Ca4AuSnN2 [Amm2] was studied in DFT-r2SCAN, where its unit cell volume equals 335.6 Å³ and its number of atoms in the cell equals 16.

HfTiN2 [P63/mmc] was studied in DFT-r2SCAN, where its unit cell volume equals 85.52 Å³ and its number of formula units Z equals 2.